Calculated properties

[r2SCAN+rVV10] Ge3Se4 (space group I-42m): magnetic moment = 0.00 μB/atom
[r2SCAN+U] monoclinic MnBiCa2O6 (space group #11): bulk modulus = 133 GPa
[DFT (r2SCAN)] ZrNb5N6 (space group P-6m2), neutral N vacancy (site 3 of 3), 48-atom cell: mean outward shift of the defect site's first shell of neighbours = -0.004 Å, largest shift of a host atom = 0.050 Å
[r2SCAN+rVV10] Cs2SiTeS2 (space group C2/m): mean Bader charge (Cs) = 0.81 e, mean Bader charge (Si) = 2.23 e, mean Bader charge (Te) = -0.99 e, mean Bader charge (S) = -1.43 e
[r2SCAN+rVV10] tetragonal Tl4OF2 (space group #121): energy above hull = 106 meV/atom, cohesive energy = 3.27 eV/atom, density = 9.20 g/cm³, formation energy with spin-orbit coupling = -1.185 eV/atom
[DFT (r2SCAN)] tetragonal NiCo6Ru (space group #123): density of states within about 0.2 eV of the Fermi level = 0.860 states/eV per atom, spin polarisation near the Fermi level = -59.95 %, shear modulus (Hill average) = 84.65 GPa, Young's modulus (Hill average) = 223.8 GPa, elastic constant C11 = 263.4 GPa, elastic constant C12 = 171.9 GPa
[DFT (LDA)] trigonal KSi (space group #156) (remark: doubtful: it includes the strain energy of another functional's geometry): formation energy = 0.02 eV/atom
[DFT (r2SCAN)] trigonal ZrCs2F6 (space group #164): shear modulus = 12.2 GPa, Young's modulus = 31.5 GPa, Poisson ratio = 0.29, density = 4.43 g/cm³, hydrostatic bulk modulus = 24.6 GPa, universal anisotropy index = 0.32
[DFT (r2SCAN)] cubic IrAgBa2O6 (space group #225): magnetic moment = 0.35 μB/atom
[r2SCAN+rVV10] rhombohedral LuTlTe2 (space group #166), at 300 K: median free path (heat carriers) = 15 nm, median speed (heat carriers) = 1.4 km/s, median lifetime (heat carriers) = 10 ps
[r2SCAN+U] rhombohedral CrAlGa2O6 (space group #146): rms displacement along one axis at 0 K (Ga) = 0.035 Å, rms displacement along one axis at 0 K (Al) = 0.042 Å, rms displacement along one axis at 0 K (Cr) = 0.034 Å, rms displacement along one axis at 0 K (O) = 0.049 Å
[r2SCAN+rVV10] amorphous B45N29H26 at 2.031 g/cm³ (remark: a learned potential made the glass; this method failed its lab check; its conductivities tend to be low): Allen-Feldman thermal conductivity (600 K) = 1.56 W/(m K)
[DFT (r2SCAN)] monoclinic Be2InO6P (space group #15): formation energy = -2.46 eV/atom
[r2SCAN+rVV10] monoclinic C4H10Cl2NOP (space group #14): computed least direct gap = 4.84 eV
[DFT (r2SCAN)] tetragonal CoTa4P (space group #124): shear modulus = 127 GPa, Young's modulus = 322 GPa, Poisson ratio = 0.27, density = 14.6 g/cm³, hydrostatic bulk modulus = 236 GPa, universal anisotropy index = 0.01
[DFT (r2SCAN)] orthorhombic Ga2NiCa (space group #63): formation energy = -0.53 eV/atom
[DFT (r2SCAN)] monoclinic Al4CdO7 (space group #15): mean phonon frequency (Cd) = 127 cm-1, mean phonon frequency (Al) = 474 cm-1, mean phonon frequency (O) = 497 cm-1
[r2SCAN with HSE06 band edges] trigonal ordered In0.25Ga0.75N (space group #156), Ga_{i} (remark: further charges may be stable): zero phonon line (hole capture at charge +1) = 1.41 eV, relaxation energy (hole capture at charge +1) = 0.96 eV
[r2SCAN+rVV10] amorphous (HfO2)0.63(La2O3)0.267(Ta2O5)0.103 (remark: a learned potential made the glass): density = 7.91 g/cm³
[hybrid DFT (HSE06)] tetragonal Ag3F4 (space group #139): computed band gap = 0.00 eV
[r2SCAN+rVV10 with HSE06 band edges] α-SnO, S_{O}, in the growth that favours it most: formation energy with Fermi level at valence band top (charge 0) = 1.59 eV
[hybrid DFT (HSE06)] tetragonal In2Ra3O5Br2 (space group #139): computed band gap = 2.38 eV
[r2SCAN shifted to the HSE06 gap] monoclinic TlCsCO3 (space group #12): refractive index at long wavelengths = 1.76, electronic permittivity = 3.11, refractive index at 589 nm = 1.80, birefringence at long wavelengths = 0.115, birefringence at 589 nm = 0.128, Abbe number = 25
[r2SCAN+rVV10] tetragonal AuRbTe2 (space group #127): volume = 34.7 Å³/atom